[r2SCAN] In in W at 750 K: Gibbs energy of GB segregation = -1.384 eV, GB segregation energy at the energetically preferred site = -1.665 eV, excess volume per solute atom = 3.469 Å^3
[r2SCAN] Bi2O(SeO4)2 (C2/m): ΔEf = -0.96 eV/atom
[HSE06] AgCuAl2Te4 (I-42m), Sr_Ag: transition level ε(0/+1) measured from the VBM = 1.47 eV, transition level ε(0/+1) measured down from the CBM = 0.02 eV
[SevenNet-l3i5 (machine-learned potential)] LaRu2Zn3 (P6/mmm): volume = 17.6 Å^3/atom
[r2SCAN] Cr5Se8 (C2/m), (100) surface, ending in half a plane of Cr over Se: work function φ = 4.71 eV
[r2SCAN] YPd3Zn9 (C2/m): nearest-neighbour Zn–Zn distance = 2.54 Å, Pd–Zn nearest-neighbor distance = 2.57 Å, Y–Zn nearest-neighbor distance = 3.06 Å
[rVV10] Mn2GeCl6 (C2/m), spins parallel: theoretical band gap Eg = 1.74 eV
[PBEsol] L10 TaIr: net magnetization = 0.00 μB/atom
[r2SCAN] PtAu2In6 (Immm): Fermi-level DOS projected onto Pt 5d orbitals (per eV per Pt atom) = 0.18, Fermi-level DOS projected onto Au 5d orbitals (per eV per Au atom) = 0.059, Fermi-level DOS projected onto In 5s orbitals (per eV per In atom) = 0.072, Fermi-level DOS projected onto In 5p orbitals (per eV per In atom) = 0.30
[r2SCAN+rVV10] In4Se5S (C2/m): absorption cross section per particle volume (C_abs/V) for a small sphere immersed in water, 400 to 700 nm = 4.7 μm²/μm³, absorption cross section per particle volume (C_abs/V) for a small sphere immersed in water, 700 to 1350 nm = 1.9 μm²/μm³
[r2SCAN+rVV10] amorphous Ge13S49Se27Te11 (remark: a learned potential made the glass): density d = 3.40 g/cm³
[HSE06 + spin-orbit coupling] PdSb2S4 (P21/c): undoped electrical conductivity over relaxation time along the best-conducting direction at 900 K = 0.0025 ×10¹⁸ per Ω m s, σ2/τ (undoped, 900 K) = 0.0020 ×10¹⁸ per Ω m s, undoped conductivity-to-relaxation-time ratio in the third most conductive principal direction at 900 K = 0.0012 ×10¹⁸ per Ω m s
[r2SCAN+rVV10] Rb3InS3 (C2/m): S a-axis RMS displacement at 298 K = 0.149 Å, rms displacement of S along the b axis at 298 K = 0.172 Å, 298 K rms displacement ⟨u_c²⟩^(1/2) of sulfur atoms = 0.156 Å
[r2SCAN+rVV10] CoIrTe4 (P2/m): G-modulus = 24.1 GPa, Young's modulus E = 63.4 GPa, Poisson's coefficient ν = 0.31, ρ_calc = 8.97 g/cm³, bulk modulus −V(∂P/∂V) = 49.7 GPa, universal elastic anisotropy index = 1.6
[r2SCAN+rVV10] CsPbRhCl6 (P312): volume = 33.8 Å^3/atom
[r2SCAN + spin-orbit coupling] Ni3Pd4Cu (C2/m): dimensionless magnetic hardness (κ) = 1.44, theoretical maximum energy product = 37 kJ/m³, spin magnetization = 0.43 T